CdGe2Y2 [P4/mbm], mobile holes (h⁺) | r²SCAN + spin-orbit coupling (remark: The undoped crystal's own electrons and holes change the coefficient by 10 μV/K or more up to 10²¹ per cm³ at 300 K, up to 10²¹ at 600 K and up to 10²¹ at 900 K, and the second set's often at heavier doping and lower temperature too. Those values, of which some even have their sign reversed, hang on the overlap, and on giving electrons and holes the same relaxation time. r2SCAN can close a real gap. HSE06 gives these bands no gap) | peak τ-scaled power factor σS²/τ at 600 K: 0.11 ×10¹⁰ W/(m K² s) | peak τ-scaled power factor σS²/τ at 900 K: 1.2 ×10¹⁰ W/(m K² s)
interface between Ti2Pd3 and AlN(10-10) | r2SCAN meta-GGA | specific interfacial energy: 1.66 J m-2
SnBr4·5H2O [C2/c] | r²SCAN+rVV10 | hole mass 13° off the a-axis: 4.8 m0 | effective mass of holes in the b direction: 11 m0 | m_h at 13° to the (001) plane normal: 36 m0
Ga3Hf5 [P6_3/mcm] | r2SCAN meta-GGA | Hf 5d partial density of states at the Fermi level per eV per Hf atom: 0.96 | Ga 4s partial density of states at the Fermi level per eV per Ga atom: 0.006 | Ga 4p partial density of states at the Fermi level per eV per Ga atom: 0.11
ZrRh3Si2 [C2/m] | r2SCAN meta-GGA | heat of formation: -0.97 eV atom⁻¹
Ag3VTe4 [Pmn21] | r²SCAN+rVV10 | main component V_zz of the EFG tensor at V: 0.33 ×10²¹ V/m² | asymmetry parameter of the electric field gradient at V: 0.58 | magnitude of the V quadrupole coupling constant: 0.414 MHz | highest nuclear quadrupole resonance frequency of vanadium: 0.086 MHz
Rb2MgPu3O12 [R-3m] | r²SCAN shifted to the HSE06 gap | ordinary index n_o at 589 nm (E ⊥ c): 2.33 | refractive index at 589 nm for light polarized along c: 2.09
C24H26Cl2N4O12 [P2/c] | r²SCAN+rVV10 | main component V_zz of the EFG tensor at N: 1.98 ×10²¹ V/m² | asymmetry parameter of the electric field gradient at N: 0.38 | magnitude of the N quadrupole coupling constant: 0.977 MHz | highest nuclear quadrupole resonance frequency of nitrogen: 0.826 MHz | main component V_zz of the EFG tensor at Cl: 2.36 ×10²¹ V/m² | asymmetry parameter of the electric field gradient at Cl: 0.88
CuPt-ordered As2GaIn [R3m], mobile holes (h⁺) | HSE06 + spin-orbit coupling | peak τ-scaled power factor σS²/τ at 300 K: 6.3 ×10¹⁰ W/(m K² s) | peak τ-scaled power factor σS²/τ at 600 K: 22 ×10¹⁰ W/(m K² s) | peak τ-scaled power factor σS²/τ at 900 K: 44 ×10¹⁰ W/(m K² s)
Hf2ZrAs [Cmcm] | r2SCAN meta-GGA | main component V_zz of the EFG tensor at Hf: -4.84 ×10²¹ V/m² | asymmetry parameter of the electric field gradient at Hf: 0.45 | magnitude of the Hf quadrupole coupling constant: 395 MHz | highest nuclear quadrupole resonance frequency of hafnium: 82.8 MHz | main component V_zz of the EFG tensor at Zr: 7.39 ×10²¹ V/m² | asymmetry parameter of the electric field gradient at Zr: 0.75
Cl8Mn2PbSr [I-4m2] | r²SCAN+U+rVV10 | 6s orbital population per Pb atom (occupied states): 2.0 | band center ε_6s − E_VBM of occupied Pb states: -6.25 eV | 6p orbital population per Pb atom (occupied states): 1.2 | 3d orbital population per Mn atom (occupied states): 5.2 | band center ε_3d − E_VBM of occupied Mn states: -2.61 eV | 3p orbital population per Cl atom (occupied states): 5.7
Fe13Ir3 [Amm2] | r2SCAN meta-GGA | density of states at the Fermi energy including spin-orbit interaction: 0.43 per eV per atom | E_coh (SOC): 5.04 eV atom⁻¹
CrHgO8Se2 [C2/m] | r²SCAN shifted to the HSE06 gap | long-wavelength index of refraction: 2.10 | optical permittivity ε_opt: 4.41 | index of refraction at 589 nm: 1.97 | double refraction at long wavelengths: 0.158 | double refraction for 589 nm light: 0.688 | direct optical absorption onset E_onset at 1 μm⁻¹: 1.50 eV
Cu2Si2Y [I4/mmm] | r2SCAN meta-GGA | Y 4d partial density of states at the Fermi level per eV per Y atom: 0.38 | Cu 3d partial density of states at the Fermi level per eV per Cu atom: 0.082 | Si 3p partial density of states at the Fermi level per eV per Si atom: 0.23
CdHgS2 [Pna2_1] | r²SCAN + spin-orbit coupling (remark: The undoped crystal's own electrons and holes change the coefficient by 10 μV/K or more up to 10¹⁹ per cm³ at 900 K, and the second set's often at heavier doping and lower temperature too. Those values hang on the gap, and on giving electrons and holes the same relaxation time. r2SCAN usually makes a gap too narrow. HSE06 gives these bands a gap of 1.33 eV) | intrinsic conductivity per unit relaxation time (σ/τ) at T = 600 K: 0.0042 ×10¹⁸ per Ω m s | intrinsic conductivity per unit relaxation time (σ/τ) at T = 900 K: 0.079 ×10¹⁸ per Ω m s
CdSnAs2(100)/cubic CdSe(100) heterojunction, lattice match 3 | r²SCAN+rVV10 (remark: not checked against measurements) | band offset VBM(film) − VBM(substrate): 0.50 eV | band offset CBM(film) − CBM(substrate): -0.41 eV
HfNb6C2N5 [Imm2], at 12 GPa | HSE06 hybrid DFT | calculated band gap: 0.00 eV
Ca2Pd2Si [Fdd2] | HSE12s | electronic DOS in a window of about ±0.4 eV centered on the Fermi energy: 0.279 states/eV per atom
Sr2ScWO6 [P-1] | r²SCAN+U | elastic constant C11: 215 GPa | elastic constant C12: 124 GPa | elastic constant C13: 139 GPa | elastic constant C22: 236 GPa | elastic constant C23: 132 GPa | elastic constant C33: 238 GPa
HgCdSeS [R3m], La on Hg's site | HSE06 hybrid DFT | E(+1/0) - E_VBM: 0.69 eV | E_CBM - E(+1/0): 0.00 eV
O9Si3SrTi [P-6c2] | r2SCAN meta-GGA | magnetic moment per atom: 0.00 μB per atom
AsBa2MgSb [Cmc2_1], mobile holes (h⁺) | r²SCAN + spin-orbit coupling (remark: The undoped crystal's own electrons and holes change the coefficient by 10 μV/K or more up to 10¹⁸ per cm³ at 900 K, and the second set's often at heavier doping and lower temperature too. Those values hang on the gap, and on giving electrons and holes the same relaxation time. r2SCAN usually makes a gap too narrow. HSE06 gives these bands a gap of 1.24 eV) | Seebeck coefficient S at T = 600 K and doping concentration 1e+18 cm⁻³: 564 uV/K | Seebeck coefficient S at T = 600 K and doping concentration 1e+19 cm⁻³: 369 uV/K | Seebeck coefficient S at T = 600 K and doping concentration 1e+20 cm⁻³: 194 uV/K | Seebeck coefficient S at T = 600 K and doping concentration 1e+21 cm⁻³: 65 uV/K
GaInO3 [R-3], gallium self-interstitial, growth conditions giving the lowest defect formation energy | r²SCAN with HSE06 band edges (remark: further charges may be stable) | formation energy (E_F = E_g/2): -1.97 eV
Ag3F8P [C222], conduction-band electrons | HSE06 + spin-orbit coupling | Seebeck coefficient S at T = 900 K and doping concentration 1e+18 cm⁻³: -602 uV/K | Seebeck coefficient S at T = 900 K and doping concentration 1e+19 cm⁻³: -405 uV/K | Seebeck coefficient S at T = 900 K and doping concentration 1e+20 cm⁻³: -214 uV/K | Seebeck coefficient S at T = 900 K and doping concentration 1e+21 cm⁻³: -63 uV/K
C10H24As2O4 [C2/m] | HSE06+BSE | lowest direct exciton binding energy: 2.564 eV
In3RuSc2 [P6_3/mmc] | r2SCAN meta-GGA | ε′(633 nm): 0.31 | imaginary part of the relative permittivity at 633 nm: 22
AlNa3P2 [Ibam] | r2SCAN meta-GGA | largest ω_LO among the polar modes: 420 1/cm
As3CoMn3Rh2 [Amm2] | r2SCAN meta-GGA | ρ: 8.35 g/cm³ | energy relative to competing phases: 15 meV atom⁻¹ | cohesive energy per atom: 4.21 eV atom⁻¹ | density of states at the Fermi level: 0.57 per eV per atom
H4NO4RbS [Pnma] | r2SCAN meta-GGA | electron effective mass for density of states calculations: 0.50 m0 | N_c at 300 K: 8.8e+18 cm⁻³ | ΔE to next CB: 1.34 eV | effective mass of holes: 12 m0 | hole density-of-states effective mass: 13 m0 | effective density of states at the valence band edge at 300 K: 1.2e+21 cm⁻³
Ca2La7 [P-31m] | r2SCAN meta-GGA | Ca 3d partial density of states at the Fermi level per eV per Ca atom: 0.51 | La 5d partial density of states at the Fermi level per eV per La atom: 0.86 | La 4f partial density of states at the Fermi level per eV per La atom: 0.089
amorphous Ge-Te-Si (32 at.% Te and 22 at.% Si, balance Ge) | r²SCAN+rVV10 (remark: a learned potential made the glass) | mass density: 4.892 g/cm³ | Young modulus: 49.8 GPa | average atomic coordination: 3.36 | bond length averaged over all bonds: 2.532 Å | formation energy: 0.113 eV atom⁻¹
Ag2Se4TbY [Cmm2] | r2SCAN meta-GGA (remark: 4f levels left out) | energy above the convex hull: 0.0 meV atom⁻¹ | ρ: 6.56 g/cm³